| compound | space group | system | functional | remark | result |
|---|---|---|---|---|---|
| Ba2SrB2S6 | C2/m | - | r²SCAN+rVV10 | - | electron band mass 0.82 m0 |
| HfZnN₂ (20-21) surface | No. 156 | - | r²SCAN+rVV10 | - | surface energy γ 2.03 J/m² |
| beta-Si₃N₄ | No. 176 | Ge–Si complex (Ge_Si–Si_N) | DFT-r2SCAN | Ge_Si–Si_N(+1) can rearrange into a lower defect; the host may rearrange around Ge_Si–Si_N(+1); Ge_Si–Si_N can rearrange into a lower defect | association energy (positive means attraction) for (Ge_Si–Si_N)• formed from Ge_Si× + Si_N• 0.86 eV |
| ordered InTe₀.₂₅Se₀.₇₅ | No. 160 | - | r²SCAN+rVV10 | - | atomic volume 31.2 A^3/atom |
| Cd4ZnSeTe4 | I-4m2 | - | Stillinger-Weber (force field) | - | elastic tensor component C44 24.20 GPa; ν_VRH 0.300; v_L (polycrystal) 3.595 km/s; S-wave velocity of the polycrystalline material 1.922 km/s; Debye temperature from elastic wave velocities 202.4 K |
| MoLaN₃ | No. 11 | (001) plane strained biaxially by -1% | DFT-HSE06 | - | calculated energy band gap 2.33 eV |
| Sn₇Ag₂Ba₃ | No. 65 | - | DFT-r2SCAN | - | average net Bader charge per Ba atom 1.22 e; average net Bader charge per Ag atom -0.54 e; average net Bader charge per Sn atom -0.37 e |
| U₂CeTl₂S₆ | No. 12 | - | r²SCAN+rVV10 | - | magnitude of the Ce spin magnetic moment with spin-orbit coupling 0.98 Bohr magnetons; magnitude of the U spin magnetic moment with spin-orbit coupling 2.09 Bohr magnetons; net spin moment with SOC 5.74 μB per formula unit |
| V3B2 on ZnO(0001) | - | - | r²SCAN with HSE06 band edges | this method failed its lab check | n-SBH -0.75 eV; p-SBH 3.25 eV |
| TbGa₃B₄O₁₂ | No. 155 | - | DFT-r2SCAN | - | electric field gradient V_zz at Ga -1.23 ×10²¹ V/m²; EFG asymmetry parameter η at the Ga site 0.07; Ga quadrupolar coupling constant C_Q (absolute value) 5.10 MHz; highest Ga NQR frequency 2.55 MHz |
| La3Fe2Al3 | C2/m | - | DFT-r2SCAN | metallic, and in good metals electrons carry most of the heat | Pugh ratio (K/G) 2.08; longitudinal elastic wave velocity (v_l) 4.08 km/s; transverse sound velocity 2.21 km/s; v_m 2.47 km/s; Debye temperature T_D 256 K; minimum lattice thermal conductivity κ_min 0.58 W/(m·K) |
| AlSb | F-43m | Sb on Al's site, in the growth that favours it most | r²SCAN+rVV10 with HSE06 band edges | - | energy of defect formation with the Fermi level at the gap centre 1.50 eV |
| Ga₂AgLiSe₄ | No. 82 | - | HSE06+D3 | - | magnetic moment 0.00 Bohr magnetons per atom |
| LuClI₂ | No. 11 | - | HSE06+D3(BJ) | - | calculated energy band gap 3.46 eV |
| Ni₂F₅ | No. 15 | - | r²SCAN+U | - | crystallographic density D_x 4.52 g/cm³; decomposition energy ΔE_d (compound minus competing phases) 69 meV atom⁻¹ |
| PtSr₃Ba | No. 107 | - | r²SCAN+rVV10 | - | electronic density of states N(E_F) with SO coupling 0.59 per eV per atom |
| Ni3Mn2Sb(PO4)6 | P1 | - | r²SCAN+U | - | average net Bader charge per Ni atom 1.51 e; average net Bader charge per Mn atom 1.90 e; average net Bader charge per Sb atom 3.22 e; average net Bader charge per P atom 3.89 e; average net Bader charge per O atom -1.45 e |
| AlFe₈Nb₂Ta | No. 156 | - | DFT-r2SCAN | metallic, and in good metals electrons carry most of the heat | Pugh ratio (K/G) 1.89; longitudinal elastic wave velocity (v_l) 5.72 km/s; transverse sound velocity 3.19 km/s; v_m 3.55 km/s; Debye temperature T_D 446 K; minimum lattice thermal conductivity κ_min 1.2 W/(m·K) |
| Ge-fresnoite (TiBa₂Ge₂O₈) | No. 100 | - | DFT-r2SCAN | - | Fröhlich coupling constant α for electrons 7.91; valence-band Fröhlich constant 10.1; mean polar LO phonon energy 34 meV |
| Fm-3m KF(100) on top of Fm-3m NaCl(100) | - | - | r²SCAN+rVV10 | - | work of separation 0.195 J/m²; shortest film–substrate distance 2.33 angstrom; interfacial dipole -0.846 eV |
| Ti₂HfC₂ | No. 194 | - | DFT-PBEsol | - | average DOS within approximately ±0.2 eV of the Fermi level 0.409 states/eV per atom |
| Re₄W₃Al₄NaO₂₇ | No. 26 | - | DFT-r2SCAN | - | magnetic moment 0.00 Bohr magnetons per atom |
| ScCuBa₂O₄ | No. 123 | - | DFT-r2SCAN | - | per-atom electron population of the occupied O(2p) states 5.2; VBM-referenced center of mass of the occupied O 2p partial DOS -2.35 eV |
| NiIrZrZn | No. 216 | - | DFT-HSE06 | - | ΔH_f -0.59 eV atom⁻¹ |
| HgAg₂GeS₄ | No. 7 | neutral Ge vacancy (V_Ge), Ge-rich conditions | DFT-r2SCAN | - | total moment difference (final − initial) 0.0 Bohr magnetons |
| MgSrBaAs₂ | No. 36 | evaluated at temperature T = 600 K | r²SCAN+rVV10 | - | κ_lat (a axis) 1.6 W/(m·K); b-direction phonon thermal conductivity k_ph 0.94 W/(m·K); lattice part of the thermal conductivity along c 1.3 W/(m·K) |
| Bi₂GeO₅ | No. 15 | - | r²SCAN shifted to the HSE06 gap + spin-orbit coupling | - | zero-frequency electronic refractive index 2.21; electronic dielectric constant 4.88; refractive index at 589 nm 2.31; Δn(λ → ∞) 0.039; Δn(589 nm) 0.056; reciprocal dispersive power 15 |
| IrCuF₆ | No. 15 | - | DFT-r2SCAN | - | elastic stiffness constant C44 12.5 GPa; elastic stiffness constant C55 43.1 GPa; elastic stiffness constant C66 22.6 GPa; elastic stiffness constant C15 3.5 GPa; elastic stiffness constant C25 6.9 GPa; elastic stiffness constant C35 12.6 GPa |
| Cd₅FeZr₆ | No. 71 | keeping the Zr₆FeZn₅ lattice | DFT-r2SCAN | - | average DOS within approximately ±0.4 eV of the Fermi level 0.548 states/eV per atom |
| TaVGa2 | Amm2 | -0.8% biaxial strain in the (001) plane | DFT-r2SCAN | - | maximum distance from V to its first-shell neighbors 3.293 angstrom |
| VPu₃Na₄S₈ | No. 166 | - | DFT-r2SCAN | - | V–S nearest-neighbor distance 2.62 angstrom; Pu–S nearest-neighbor distance 2.76 angstrom; Na–S nearest-neighbor distance 2.87 angstrom |
| IrRhLaGe₂ | No. 129 | - | DFT-r2SCAN | - | average net Bader charge per La atom 1.63 e; average net Bader charge per Rh atom -0.63 e; average net Bader charge per Ir atom -1.32 e; average net Bader charge per Ge atom 0.16 e |